When SrGeF6 [R-3] is calculated with r²SCAN, the mean phonon frequency (Sr) is 127 cm-1, the mean phonon frequency (Ge) is 314 cm-1 and the mean phonon frequency (F) is 316 cm-1.
When Si$_5$C [P-6m2, no. 187] (-3% strain along [1-100], no Poisson relaxation) is calculated with PET-OMAD-S (machine-learned potential), the lowest optical phonon at the zone centre (negative if imaginary) is 58.09 cm⁻¹.